First-principles data

Ta2MoVS8 (space group Pmm2) by LDA (remark: another spin order may be lower) => magnetic moment 0.58 μB per formula unit
orthorhombic RuBe3 (space group Pmmn) by r2SCAN => magnetic moment 0.00 μB per formula unit
trigonal InSnTe (space group P-3m1) by r2SCAN+rVV10 => magnetic moment 0.00 μB per formula unit
orthorhombic Rb2FeSe2 (space group Ibam) by r2SCAN+rVV10 (remark: other calculations of this phase find no net moment) => magnetic moment 4.0 μB per formula unit
monoclinic MnVO4 (space group C2/c) by r2SCAN+U+rVV10 => magnetic moment 0.00 μB per formula unit
orthorhombic Cs2Ni3S4 (space group Fddd) by r2SCAN+rVV10 => magnetic moment 0.00 μB per formula unit
rhombohedral RhNiCu2 (space group R-3m) by r2SCAN (remark: another spin order may be lower) => magnetic moment 0.90 μB per formula unit
trigonal Ca2VI6 (space group P-31m) by r2SCAN+D3(BJ) (remark: another spin order may be lower) => magnetic moment 3.00 μB per formula unit
tetragonal YbSn (space group P4/mmm) by r2SCAN+rVV10 => magnetic moment 0.00 μB per formula unit
SrCuMnF6 (space group P-31c) by r2SCAN (remark: another spin order may be lower) => magnetic moment 4.00 μB per formula unit
orthorhombic ZrCu2Be3 (space group Cmmm) by r2SCAN => magnetic moment 0.00 μB per formula unit
Ni3Ge5As6 (space group I-43m) by PBE => magnetic moment 0.00 μB per formula unit
orthorhombic Rb2Zn3O4 (space group Ibam) by r2SCAN+rVV10 => magnetic moment 0.00 μB per formula unit
YZrIrO6 (space group P21/c) by r2SCAN => magnetic moment 0.00 μB per formula unit
ZrCoZnAl4 (space group P4/mmm) by r2SCAN => magnetic moment 0.00 μB per formula unit
cubic MnNi6AlH (space group F-43m) by r2SCAN => magnetic moment 5.97 μB per formula unit
HfMnSn2 (space group C2/m) by r2SCAN (remark: the magnetic order is undecided) => magnetic moment 0.27 μB per formula unit
C16H20MnN10O4S2 (space group P-1) by r2SCAN+rVV10 => magnetic moment 5.00 μB per formula unit
tetragonal Ba2BiSbBr2 (space group P-4m2) by r2SCAN+rVV10 => magnetic moment 0.00 μB per formula unit
orthorhombic MnIr (space group Pmma) by PBEsol => magnetic moment 0.00 μB per formula unit
orthorhombic W3In (space group Cmcm) by r2SCAN => magnetic moment 0.00 μB per formula unit
tetragonal Hf4VBi2 (space group I4/mcm) by r2SCAN => magnetic moment 0.00 μB per formula unit
orthorhombic Sc2Ir2GeSi (space group Pmc2_1) by r2SCAN => magnetic moment 0.00 μB per formula unit
monoclinic RbCoZrS3 (space group P2_1/m) by r2SCAN => magnetic moment 0.00 μB per formula unit